We ran r²SCAN on the gadolinium tin sulfide Gd2SnS5 (Pbam, no. 55) and found that its elastic modulus c11 is 125 GPa, its elastic modulus c12 is 44.3 GPa, its elastic modulus c13 is 46.9 GPa, its elastic modulus c22 is 147 GPa, its elastic modulus c23 is 64.5 GPa and its elastic modulus c33 is 161 GPa.
When a (1 0 0)-oriented surface of gadolinium copper oxide Gd2CuO4 (I4/mmm, no. 139) (thickness t = 5.8 Å) is calculated with PBEsol, the net magnetic moment μ is 1.98 μB/atom.
We ran r2SCAN+rVV10 on PtSiBi (R-3m) and found that its density of states at the Fermi level with spin-orbit coupling is 0.32 per eV per atom.
We ran EV93 on Cs2SnBrCl3I2 (Aem2, no. 39) and found that its hole conductivity effective mass (directional harmonic mean) is 1.079 m_0.
When Sr2Fe2OSe2F2 (I4/mmm, no. 139) (pressure: 12 GPa) is calculated with r²SCAN (remark: without LO-TO splitting), the highest Γ-point phonon frequency is 538 cm^-1.
We ran r²SCAN on Ga4Ti7O16 (P63/mmc) (remark: the magnetic order is undecided) and found that its net magnetic moment μ is 0.00 μB/atom.
When CaPd2SiP (I4mm, no. 107) is calculated with MS0 (remark: doubtful: it includes the strain energy of another functional's geometry), the formation energy is -0.81 eV/atom.
We ran r2SCAN+rVV10 on PbInPuBr6 (P-31c) and found that its absolute value of the spin moment μ_S at the Pu site (SOC included) is 4.64 μ_B and its total spin magnetic moment with spin-orbit coupling is 4.86 μB per formula unit.
We ran r2SCAN+rVV10 on (NH4)2InF5 (C2/c) and found that its formation energy relative to the convex hull is 0.0 meV/atom, its cohesive energy (E_coh) is 3.66 eV/atom and its ρ is 2.76 g cm⁻³.
When the CaO(100) [Fm-3m]/BaMgF4(010) [Cmc21] interface is calculated with r2SCAN+rVV10, the ideal work of separation is 0.520 J/m², the shortest interfacial contact distance is 2.37 Å and the interface dipole is -0.273 eV.
We ran r²SCAN on the rubidium silver oxide RbAgO (I4/mmm, no. 139) and found that its upper limit of the phonon spectrum is 542 cm^-1, its highest zone-center longitudinal optical phonon frequency is 542 cm^-1, its ⟨ω_ph⟩ is 187 cm^-1, its Debye temperature Θ_D based on the mean phonon frequency ⟨ω⟩ is 359 K, its largest phonon band gap is 155 cm^-1 and its vibrational energy at 0 K is 34.8 meV/atom.
When Mg4Pd9Al24 intermetallic (P-1, no. 2) is calculated with r²SCAN, the mean atoms-in-molecules (AIM) charge on Mg is 1.60 e, the mean atoms-in-molecules (AIM) charge on Pd is -3.88 e and the mean atoms-in-molecules (AIM) charge on Al is 1.19 e.
When the cobalt silicide Co4Si7 (R-3m, no. 166) is calculated with r²SCAN, the ρ is 5.40 g cm⁻³, the decomposition energy (negative if stable) is 8 meV/atom, the cohesive energy (E_coh) is 5.10 eV/atom and the DOS at E_F is 0.21 per eV per atom.
When SrAu2Ga2Sn intermetallic (P-3m1, no. 164) is calculated with r²SCAN, the formation energy is -0.42 eV/atom.
When SrPtSeO6 (P312, no. 149) is calculated with r²SCAN, the splitting of the top two valence bands is 0.14 eV.
We ran r²SCAN on the scandium indium germanide ScInGe (Cmcm, no. 63) and found that its unsigned quadrupole coupling constant (QCC) of In is 183 MHz, its highest ν_NQR(In) is 29.4 MHz, its zz component of the Ge electric-field-gradient tensor in its principal axis system is -5.32 ×10²¹ V/m², its asymmetry parameter of the electric field gradient at Ge is 0.13, its unsigned quadrupole coupling constant (QCC) of Ge is 25.2 MHz and its highest ν_NQR(Ge) is 4.19 MHz.
We ran r2SCAN+rVV10 on Ba4AsSBr2 (P2/m, no. 10) and found that its interband ε_2 at 0.5 eV is 0.35, its interband ε_2 at 0.75 eV is 0.12, its interband ε_2 at 1 eV is 0.16, its interband ε_2 at 1.25 eV is 0.22, its interband ε_2 at 1.5 eV is 0.21 and its interband ε_2 at 2 eV is 0.58.
In experiments on Bi2Te3 (R-3m), the smallest direct gap is 0.18 eV. We ran evGW0 on α-Bi2Te3 (cell and ions relaxed in r2SCAN+rVV10) and found that its calculated smallest direct gap is 0.90 eV.
When Ag3In (I4/mmm) is calculated with r²SCAN, the interband ε_2 at 3 eV is 5.6 and the interband ε_2 at 5 eV is 3.6.
We ran r2SCAN+U on Cs2NpO2Br4 (C2/m, no. 12) and found that its valence band edge splitting ΔE_v between spin channels is 0.02 eV and its spin splitting between the conduction band edges is 0.62 eV.
When the scandium gallium silicide Sc4Ga5Si2 (P2/m, no. 10) is calculated with r²SCAN, the abs. cross section per particle volume (small sphere in water, 400–700 nm) is 13 μm²/μm³ and the abs. cross section per particle volume (small sphere in water, 700–1350 nm) is 5.8 μm²/μm³.
We ran r2SCAN+D3(BJ) on neutral Li in an interstitial position (Li_i) in TiSn3S6Se2 (P3m1, no. 156) (calculated in a cell of 36 atoms) and found that its calculated largest spacing between adjacent energy levels near the Fermi level is 0.533 eV and its calculated highest occupied to lowest unoccupied eigenvalue gap is 0.000 eV.
When Tl3AsO4 (P63, no. 173) is calculated with HSE06, the calculated smallest direct gap is 3.58 eV.
We ran r²SCAN on BaEu2Si3O10 (P21/m, no. 11) and found that its conduction-band effective mass along b is 23 m_0 and its electron effective mass m_e* at 5° from c is 38 m_0.
We ran HSE06 on SrAgSn intermetallic (P63/mmc, no. 194) (lattice fixed to that of BaAgSn) and found that its calculated energy band gap is 0.00 eV.
We ran PET-OMAD-S (machine-learned potential) on TiCuPt intermetallic (P63/mmc, no. 194) and found that its lowest q = 0 optical phonon frequency ν_opt (minus sign if imaginary) is -105.8 cm^-1.
When FrSnS3 (P-1) is calculated with r2SCAN+rVV10, the splitting of the top two valence bands is 0.21 eV.
When a (1 1 0)-oriented surface of Pd2CdPb intermetallic (Fm-3m, no. 225) is calculated with r2SCAN+rVV10, the vacuum work function is 4.46 eV.
When YAgHg2F8 (I422) is calculated with r²SCAN, the effective mass of electrons is 0.53 m_0.
When Zr2TiIr2In3 (Amm2) is calculated with r²SCAN, the Fermi-level density of states is 0.28 per eV per atom.
When amorphous Si64Mg36 oxynitride with 63% N is calculated with r2SCAN+rVV10 (remark: a learned potential made the glass; this method failed its lab check; its conductivities tend to be low), the Allen-Feldman thermal conductivity at room temperature is 1.21 W/m-K and the thermal diffusivity α at room temperature is 0.548 mm²/s.
Measurements on Mg2Pb (Fm-3m) find a C44 of 30.9 GPa. When antifluorite Mg2Pb is calculated with RPBE, the c33 is 55.6 GPa, the c44 is 24.3 GPa and the c66 is 24.3 GPa.